Ca<sub>2</sub>Ta<sub>2</sub>O<sub>7</sub> (space group Fd-3m) was studied in HSE06 hybrid DFT, where its electron complexity factor (HSE06) equals 1.8, its smallest principal electron effective mass (HSE06) equals 0.91 m₀, its HSE06 conduction-band effective mass in the heavy-mass direction equals 0.91 m₀, its min[E<sub>CB2</sub>(k) − E<sub>CB1</sub>(k)] for k near the CBM (HSE06) equals 0.00 eV, its assured electron complexity factor (HSE06) equals 1.8 and its assured HSE06 electron DOS effective mass equals 1.33 m₀.